Computed values

Within r2SCAN+rVV10 with HSE06 band edges, cubic FeSi(110) grown on cubic Mg2Ge(110) is found to have a valence offset (film less substrate) of -0.21 eV and a conduction offset (film less substrate) of 0.82 eV.
cubic BaTe(100) grown on tetragonal CuGaTe2(110) was studied in r2SCAN+rVV10 with HSE06 band edges, where its valence offset (film less substrate) equals -0.77 eV and its conduction offset (film less substrate) equals 0.07 eV.
tetragonal AlInP2(100) [zincblende (110)] grown on cubic SiGe(110) was studied in HSE (remark: not checked against measurements), where its valence offset (film less substrate) equals -0.99 eV and its conduction offset (film less substrate) equals 0.17 eV.
tetragonal Mg2NF(001) grown on cubic Ge(100), lattice match 4 was studied in r2SCAN+rVV10 with HSE06 band edges, where its valence offset (film less substrate) equals -2.01 eV and its conduction offset (film less substrate) equals 0.991 eV.
cubic LaAlO3(100) grown on tetragonal Ag2ZnSnS4(001) was studied in r2SCAN+rVV10 with HSE06 band edges, where its valence offset (film less substrate) equals -1.16 eV and its conduction offset (film less substrate) equals 2.38 eV.
Within r2SCAN+rVV10 with HSE06 band edges, R-3c AlF3(01-12) on P3121 BeF2(10-10) is found to have a valence offset (film less substrate) of 0.160 eV and a conduction offset (film less substrate) of -0.159 eV.
P4/nmm LaSF(001) on P63/mmc MoS2(0001) was studied in r2SCAN+rVV10 with HSE06 band edges, where its valence offset (film less substrate) equals -1.42 eV and its conduction offset (film less substrate) equals -0.515 eV.
trigonal CaI2(0001) grown on hexagonal BeO(10-10) was studied in r2SCAN+rVV10 with HSE06 band edges, where its valence offset (film less substrate) equals 1.43 eV and its conduction offset (film less substrate) equals -3.88 eV.
Within r2SCAN+rVV10 with HSE06 band edges, tetragonal SmSF(001) grown on cubic SnTe(111), lattice match 2 (remark: 4f levels left out) is found to have a valence offset (film less substrate) of -2.52 eV and a conduction offset (film less substrate) of -0.735 eV.
Within r2SCAN+rVV10 with HSE06 band edges, cubic Mg2Sn(111) grown on cubic GaAs(111)A, lattice match 3 is found to have a valence offset (film less substrate) of 0.674 eV and a conduction offset (film less substrate) of -0.591 eV.
Within r2SCAN+rVV10 with HSE06 band edges, hexagonal GdInO3(10-10) grown on cubic BP(100) (remark: 4f levels left out) is found to have a valence offset (film less substrate) of -2.61 eV and a conduction offset (film less substrate) of -1.02 eV.
Within r2SCAN+rVV10 with HSE06 band edges, trigonal Ge2Sb2Te5(0001) grown on tetragonal BaTiO3(110) is found to have a valence offset (film less substrate) of 2.38 eV and a conduction offset (film less substrate) of -0.57 eV.